Crystal  Symmetry  System  Functional  Result
Heusler Co2MnSb  Fm-3m  at 3 GPa  PBEsol  lowest optical phonon frequency at Γ (imaginary shown as negative) 205.7 cm⁻¹
Ca-Y-Pt compound CaYPt$_{2}$  P4/mmm  -  r2SCAN  interband contribution to ε$_{2}$ at 0.5 eV 32; interband contribution to ε$_{2}$ at 0.75 eV 9.9; interband contribution to ε$_{2}$ at 1 eV 10; interband contribution to ε$_{2}$ at 1.25 eV 20; interband contribution to ε$_{2}$ at 1.5 eV 22; interband contribution to ε$_{2}$ at 2 eV 12
magnesium manganese sulfide (MgMn$_{4}$S$_{8}$)  R-3m  -  r2SCAN  bulk modulus divided by modulus of rigidity 1.57; longitudinal sound velocity 5.16 km s⁻¹; transverse wave speed c$_{T}$ 3.03 km s⁻¹; average elastic wave velocity v$_{m}$ 3.36 km s⁻¹; Debye characteristic temperature 373 K; minimum lattice contribution to the thermal conductivity 0.87 W/mK
Rb3LuSb2O6  P-3m1  -  r2SCAN  mean Rb Bader volume 24.8 Å^3; mean Lu Bader volume 12.0 Å^3; mean Sb Bader volume 27.1 Å^3; mean O Bader volume 16.1 Å^3
ZnPtIrO6  P-31c  at 300 K  r2SCAN  lattice thermal conductivity (κ$_{l}$) along [100] 7.7 W/mK; lattice contribution to the b-axis thermal conductivity 7.7 W/mK; κ$_{ph}$ ∥ c 3.7 W/mK
RaB$_{2}$C$_{2}$  I4/mcm  -  r2SCAN  theoretical bandgap energy 0.13 eV
molybdenum iridium silicide (MoIr$_{5}$Si$_{4}$)  P4/mmm  -  PBEsol+SOC  electronic DOS in a window of about ±0.2 eV centered on the Fermi energy 0.450 states/eV per atom
vanadium ruthenium silicide (V$_{2}$Ru$_{5}$Si)  Pbam  99Ru Mössbauer spectroscopy  r2SCAN  site-averaged isomer shift δ$_{IS}$ (rel. to Ru metal) -0.09 mm/s
manganese indium aluminum selenide (MnInAlSe$_{4}$)  I-4  -  r²SCAN+rVV10  largest atomic magnetic moment 4.29 μ_B; spontaneous magnetization 0.00 T; FM stabilisation energy against the most favourable competing order -7 meV per magnetic atom
InBN2  P-4m2  -  PET-OMat-S (machine-learned potential)  atomic volume 10.2 A^3/atom
rubidium palladium nickel hydride (Rb$_{2}$PdNiH$_{6}$)  P-3m1  on the lattice of K2PdNiH6  MACE-MPA-0 (machine-learned potential)  Hill-averaged shear modulus G$_{H}$ 16.43 GPa; Young's modulus (Voigt–Reuss–Hill average) 43.74 GPa; elastic tensor component C$_{11}$ 54.40 GPa; elastic tensor component C$_{12}$ 32.88 GPa; elastic tensor component C$_{13}$ 15.18 GPa; elastic tensor component C$_{33}$ 184.2 GPa
Ag$_{5}$PTe$_{2}$S$_{4}$  Amm2  -  HSE06 + spin-orbit coupling  σ/τ (undoped, 300 K) 1.3 ×10¹⁸ per Ω m s; σ/τ (undoped, 600 K) 11 ×10¹⁸ per Ω m s; σ/τ (undoped, 900 K) 25 ×10¹⁸ per Ω m s